Computed values

Within r2SCAN meta-GGA, the (100) cubic double perovskite NaBa2OsO6 surface (outermost layer O, subsurface 2 Ba) is found to have a work function of 3.38 eV.

Within r2SCAN meta-GGA, the (101) Sr2Bi2Ti2OF2 surface [I4/mmm] (outermost layer TiO, subsurface Bi) is found to have a work function of 3.36 eV.

The (0001) surface of Ba2MnIr3O12 [R-3m] (ending in Ba over 3 O) was studied in r2SCAN meta-GGA, where its work function equals 4.73 eV.

Within r2SCAN meta-GGA, the (201) Y2In surface [Pnma] is found to have a work function of 3.18 eV.

Within r2SCAN+rVV10, the (21-30) Sc5ZrN4 surface [P6_3/mmc] is found to have a work function of 2.94 eV.

the (109) TaW2Si6 surface [I4/mmm] was studied in r2SCAN meta-GGA, where its work function equals 4.41 eV.

Within HSE06 hybrid DFT, the (100) Ta4CoSi surface [I422] (9.2 Å thick film) is found to have a work function of 3.43 eV.

Within r2SCAN meta-GGA, the (010) NiBi surface [Cmcm] (outermost layer Bi, subsurface Ni) is found to have a work function of 4.11 eV.

Within WC, a (110)-oriented film of Zr3Fe2Cu (thickness ≈ 9 Å, Au substituted for the outermost Cu) is found to have a work function of 3.57 eV.

the (010) PtIn surface [C2/m] (outermost layer PtIn, subsurface PtIn) was studied in r2SCAN meta-GGA, where its work function equals 4.60 eV.

Within r2SCAN meta-GGA, the (110) YCu4Au surface [F-43m] (outermost layer a half-occupied layer of Cu, subsurface YCu2Au) is found to have a work function of 4.15 eV.

the (100) KCeSe4 surface [P4/nbm] (12.5 Å thick film) was studied in EV93, where its work function equals 3.46 eV.

Within DFT-LDA, the (001) Cu2InSn surface [Pmmn] (7.1 Å thick film) is found to have a work function of 4.14 eV.

The (111) surface of Y3Al [Pm-3m] (10.9 Å film) was studied in r2SCAN+SOC, where its work function equals 3.48 eV.

Within r2SCAN meta-GGA, the (0001) TmAuIn surface [P-62m] (outermost layer Tm3Au, subsurface Au2In3) is found to have a work function of 3.28 eV.

The (10-11) surface of PrVGe3 [P63/mmc] (ending in Ge over Pr) was studied in r2SCAN meta-GGA, where its work function equals 3.69 eV.